Calculated properties

AM05 run on ScAlO3 perovskite in Pnma finished: unit cell volume (Z = 4) = 185.6 Å³